Calculated properties

Formula	Method	Remark	Result
SiO2(001) [I-42d]/orthorhombic Ca2Sn(100)	r2SCAN+rVV10	-	work of separation 1.06 J/m²; shortest distance across 2.23 Å; interface dipole 0.72 eV
cubic MgS(100)/tetragonal SrO2(001)	r2SCAN+rVV10	-	work of separation 0.946 J/m²; shortest distance across 2.24 Å; interface dipole 1.26 eV
Pnma CaSnO3(010) on F-43m GaP(100), fit 2	r2SCAN+rVV10	-	work of separation 1.67 J/m²; shortest distance across 1.95 Å; interface dipole -0.183 eV
orthorhombic YSi(111)/monoclinic Bi2O3(010)	r2SCAN+rVV10	this method failed a lab check: work of separation	work of separation 1.07 J/m²
rhombohedral CdCl2(0001)/cubic Ge(111)	r2SCAN+rVV10	-	work of separation 0.324 J/m²; shortest distance across 3.64 Å; interface dipole -0.125 eV
hexagonal perovskite Ba5Nb4O15(0001)/orthorhombic Li2PdO2(011)	r2SCAN+rVV10	-	work of separation 1.15 J/m²; shortest distance across 2.00 Å; interface dipole -1.25 eV
P42/nmc Zn3P2(100) on Fm-3m MgSe(100), fit 2	r2SCAN+rVV10	-	work of separation 0.813 J/m²; shortest distance across 2.51 Å; interface dipole 1.15 eV
cubic YMg(110)/cubic CdTe(110)	r2SCAN+rVV10	this method failed a lab check: work of separation	work of separation 1.56 J/m²
orthorhombic antiperovskite Ba3GeO(010)/scheelite CaWO4(001)	r2SCAN+rVV10	-	work of separation 0.74 J/m²; shortest distance across 2.28 Å; interface dipole -1.60 eV
cubic PbS(100)/cubic ZnS(110)	r2SCAN+rVV10	-	work of separation 0.360 J/m²; shortest distance across 2.35 Å; interface dipole -0.802 eV
hexagonal Ti5Si3(0001)/rhombohedral GeSb2Te4(0001)	r2SCAN+rVV10	this method failed a lab check: work of separation	work of separation 2.08 J/m²
L10 NbIr(100)/trigonal Ho2O2Se(01-11)	r2SCAN+rVV10	this method failed a lab check: work of separation	work of separation 2.03 J/m²
C-type Pr2O3(110)/cubic BaSnO3(110)	r2SCAN+rVV10	-	work of separation 2.19 J/m²; shortest distance across 2.06 Å; interface dipole -1.39 eV
B2 TiRe(100)/β-Mo2N(001)	r2SCAN+rVV10	-	work of separation 6.76 J/m²; shortest distance across 2.04 Å; contact potential 0.999 eV
tetragonal Ti5Si4(001)/trirutile Bi2MgO6(100)	r2SCAN+rVV10	this method failed a lab check: work of separation	work of separation 6.31 J/m²
stannite Cu2CdSnTe4(101)/chalcopyrite CuBS2(110)	r2SCAN+rVV10	-	work of separation 0.349 J/m²; shortest distance across 2.36 Å; interface dipole -0.0706 eV